Calculated properties

r2SCAN gives CuPd3Ni2 (P4/mmm) a volume-specific absorption cross-section σ_abs/V of a small sphere in H₂O (400–700 nm) of 17 μm²/μm³ and a volume-specific absorption cross-section σ_abs/V of a small sphere in H₂O (700–1350 nm) of 3.5 μm²/μm³.
r2SCAN gives InYO3 (P63/mmc) an electric field gradient V_zz at Y of 13.3 ×10²¹ V/m², an electric field gradient asymmetry η at the yttrium nucleus of 0.00, an electric field gradient V_zz at In of -8.97 ×10²¹ V/m², an electric field gradient asymmetry η at the indium nucleus of 0.00, a magnitude of the In quadrupole coupling constant of 167 MHz and a highest zero-field quadrupole resonance frequency of the In nuclei of 27.9 MHz.
HSE06 with spin–orbit coupling predicts that the junction between InGaAs (In content 37.5%) and In0.5Al0.375Ga0.125As (substrate: InP(001)) has a conduction band discontinuity ΔE_c (positive if higher in In0.5Al0.375Ga0.125As) of 0.347 eV, a valence band discontinuity ΔE_v (positive if higher in In0.375Ga0.625As) of 0.245 eV, a calculated E_g(In0.375Ga0.625As) of 0.602 eV and a calculated E_g(In0.5Al0.375Ga0.125As) of 1.194 eV.
HSE06 gives C16H16O7 (Fdd2) a calculated direct gap E_g^dir of 5.80 eV and a calculated SOC-corrected band gap of 5.80 eV.
r2SCAN gives ZnIrCoHf (F-43m) a Hf 5d PDOS at E_F (states/eV/Hf atom) of 0.31, a Co 3d PDOS at E_F (states/eV/Co atom) of 0.34, an Ir 5d PDOS at E_F (states/eV/Ir atom) of 0.21 and a Zn 3d PDOS at E_F (states/eV/Zn atom) of 0.010.
TPSS gives In4BPAs4 (Imm2) (remark: doubtful: it includes the strain energy of another functional's geometry) a formation enthalpy of 0.04 eV atom⁻¹.
HSE06 gives Fe2Rb4O5 (C2/c) a maximum magnitude of the atomic-sphere moment μ(Fe) of 3.64 μB and a maximum magnitude of the atomic-sphere moment μ(O) of 0.25 μB.
r2SCAN predicts that V5RbS8 (Cm) (for T = 600 K) has a lattice thermal conductivity κ_L of an individual 100 nm crystallite along the a axis of 1.1 W/(m·K), a κ_L along b in a single 100 nm grain of 2.8 W/(m·K) and a lattice thermal conductivity along the c axis within a single 100 nm grain of 1.0 W/(m·K).